DFT results

r2SCAN+rVV10 with HSE06 band edges predicts that the Thᵢ defect in tetragonal ThNI (P4/nmm, No. 129) (growth conditions giving the lowest defect formation energy) has a formation energy with Fermi level at valence band top (charge +4) of -2.38 eV, a formation energy with Fermi level at valence band top (charge +3) of -1.38 eV, a formation energy with Fermi level at valence band top (charge +2) of 0.46 eV, a formation energy with Fermi level at valence band top (charge +1) of 2.64 eV, a formation energy with Fermi level at valence band top (charge -1) of 8.32 eV and a formation energy with Fermi level at valence band top (charge -2) of 12.96 eV. PET-OMat-S+D3(BJ) (machine-learned potential) predicts that a freestanding sheet of monoclinic Bi₂Sb₂STe₅ (P2/m, No. 10) (layer number N = 1) has a cleavage energy of 0.39 J/m². r2SCAN+U gives rhombohedral VSiF₆ (R-3, No. 148) (300 K) a lattice thermal conductivity (a) of 7.9 W/(m K), a lattice thermal conductivity (b) of 7.9 W/(m K) and a lattice thermal conductivity (c) of 10 W/(m K). DFT (r2SCAN) predicts that monoclinic Nb₃Mo₇ (C2/m, No. 12) has a reflectance (450 nm) of 60 %, a reflectance (550 nm) of 59 %, a reflectance (633 nm) of 59 % and a reflectance (650 nm) of 60 %. r2SCAN+D3(BJ) predicts that orthorhombic TaWV₂S₈ (Pmm2, No. 25) (+1.6% biaxial strain parallel to (010)) has a longest distance from V to its first shell of neighbours of 2.420 Å and a strain normal to the (010) plane of -0.520 %. DFT (r2SCAN) gives monoclinic Na₂LiCdF₆ (P2₁/c, No. 14) a field gradient Vzz (Na) of -0.73 ×10²¹ V/m², a field gradient's asymmetry (Na) of 0.41, a quadrupole coupling size (Na) of 1.84 MHz, a highest NQR line (Na) of 0.943 MHz, a field gradient Vzz (Li) of -0.172 ×10²¹ V/m² and a field gradient's asymmetry (Li) of 0.57. r2SCAN+rVV10 predicts that rhombohedral TlTbS₂ (R-3m, No. 166) has an isochoric specific heat at 298 K of 0.221 J/(g K). DFT (r2SCAN) gives orthorhombic LaZn (Pmma, No. 51) a resistivity times mean free path along worst axis of 17.1 ×10⁻¹⁶ Ω m². r2SCAN+rVV10 predicts that MgTa₂O₆(101) with an Ir(111) overlayer has a shortest distance across of 2.07 Å and an interface dipole of 1.14 eV. r2SCAN+rVV10 gives the (100) surface of orthorhombic Sr₅As₄ (Cmce, No. 64) (terminated by As over 2 Sr, from the bulk band edges) a surface ionization energy of 4.63 eV. r2SCAN+rVV10 predicts that rhombohedral Ag₄Bi₃GeTe₈ (R-3m, No. 166) has an absorption of a small sphere in water (400 to 700 nm) of 6.0 μm²/μm³ and an absorption of a small sphere in water (700 to 1350 nm) of 0.85 μm²/μm³. r2SCAN+rVV10 gives CO2 (R-3m) a net moment of 0.00 μB per atom.